Simulation summary

At the r2SCAN+SOC level, Cu(IO3)2 (P21/m) shows a total spin magnetisation (μ₀M_spin) of 0.09 T.

According to r2SCAN+SOC, CuNiPdSe4 (Imma, orthorhombic) has a total spin magnetisation (μ₀M_spin) of 0.08 T.

At the r2SCAN+SOC level, VMnGa5 (Cmmm, orthorhombic) shows a total spin magnetisation (μ₀M_spin) of 0.33 T.

According to r2SCAN+SOC, MnScInF6 (P312, trigonal) has a total spin magnetisation (μ₀M_spin) of 0.37 T.